At the HSE06 hybrid DFT level, Co4IrNiAl6 (P4mm) (remark: another spin order may be lower) shows a magnetic moment of 2.94 μB/formula unit.

According to r²SCAN+U, Ni₂Sc₂O₅ (P2₁/c, No. 14) has a total magnetic moment of 0.00 μB/formula unit.

According to HSE06 hybrid DFT, NaRa₂IO₆ (Fm3̄m, No. 225) has a total magnetic moment of 0.00 μB per formula unit.

At the HSE06 hybrid DFT level, BePt₂S₃ (I4̄m2, No. 119) shows a magnetic moment per formula unit of 0.00 μB.

At the r2SCAN meta-GGA level, Nb3Pt2B7 (P-3m1) shows a total spin moment of 0.00 μB per formula unit.

According to r2SCAN meta-GGA, Ti₃TaSn₂ (Cmmm, No. 65) has a magnetic moment of 0.82 μB per formula unit.

At the r²SCANh level, Mg₁₆Sn₁₅GeO₄₈ (R3, No. 146) shows a total magnetic moment of 0.00 μB/formula unit.

According to r2SCAN meta-GGA, Cu₂MnSnO₄ (I4̄2m, No. 121) (remark: another spin order may be lower) has a net magnetic moment of 4.71 μB per formula unit.

At the HSE06 hybrid DFT level, Mg₂Mn₂Te₃Se (Fmm2, No. 42) (remark: not the ground state) shows a total spin moment of 10.0 μB per formula unit.

According to r²SCAN+rVV10, FeSnAs (P2₁, No. 4) (remark: the magnetic order is undecided) has a magnetic moment of 0.00 μB/formula unit.

At the r²SCAN+rVV10 level, Mo₃Se₂S₄ (Cmcm, No. 63) shows a total magnetic moment of 0.00 μB per formula unit.

According to r2SCAN meta-GGA, CdRhO₃ (R3̄, No. 148) has a total magnetic moment of 0.96 μB/formula unit.